Calculations on GeS (No. 165) with optB86b-vdW yield a conventional cell volume of 1252 Å³ and a number of atoms in the cell of 56. Calculations on Ba₂CuO₂F₂ (No. 139) with r2SCAN meta-GGA yield a conventional cell volume of 235.2 Å³, a number of atoms in the cell of 14 and a volume per atom of 16.80 Å³. Calculations on TiSnS3 (Pnma) with r2SCAN+rVV10 yield a unit cell volume (20 atoms) of 400.0 Å³. With DFT (PBEsol), we obtain for LiSr₂AgP₂ (No. 187) a unit cell volume of 132.5 Å³, a number of atoms in the cell of 6 and a volume per atom of 22.08 Å³. With r2SCAN meta-GGA, we obtain for La₂Ru₄ZnGe₃ (No. 115) a unit cell volume (10 atoms) of 185.9 Å³. With r2SCAN+rVV10, we obtain for PtWTe₄ (No. 166) a cell volume V (hexagonal axes) of 489.2 Å³ and a number of formula units Z of 3. With r2SCAN meta-GGA, we obtain for Ga2MoWO8F2 (P-4m2) a conventional cell volume of 183.0 Å³ and a number of formula units Z of 1. Calculations on InBAs₂ (No. 160) with r2SCAN meta-GGA yield a unit cell volume (hexagonal axes) of 249.7 Å³ and a number of formula units Z of 3. With r2SCAN meta-GGA, we obtain for Hf₈GeSi₇ (No. 6) a unit cell volume (16 atoms) of 273.0 Å³. Calculations on Na₇Ag₅Sb₄O₁₆ (No. 3) with DFT (PBEsol) yield a volume of the conventional unit cell (32 atoms) of 420.3 Å³ and a volume per atom of 13.13 Å³. With PBE+U, we obtain for AgPbCr₂F₉ (No. 15) a unit cell volume of 733.7 Å³, a number of atoms in the cell of 52 and a volume per atom of 14.11 Å³. Calculations on Rh₂VSn (No. 139) with MACE-MPA-0 (a learned potential that was trained on PBE), at its own relaxed structure and not DFT's yield a volume of the conventional unit cell (8 atoms) of 121.0 Å³. With rigid-ion Morse (force field), we obtain for TiSi₂O₆ (No. 5) a cell volume (18 atoms) of 258.6 Å³ and a volume per atom of 14.37 Å³. With SevenNet-0 (machine-learned potential), we obtain for ScInN₂ (No. 166) a unit cell volume (hexagonal axes) of 145.8 Å³ and a number of formula units Z of 3. With r2SCAN meta-GGA, we obtain for TiTaN₃ (No. 12) a volume of the conventional unit cell of 250.4 Å³ and a number of atoms in the cell of 20. Calculations on MnP-type NiSi (Pnma) with GFN1-xTB (tight binding) (remark: doubtful: it relaxed to a cell whose proportions differ from the given one's by over 8%) yield a cell volume V of 111.4 Å³ and a number of formula units Z of 4.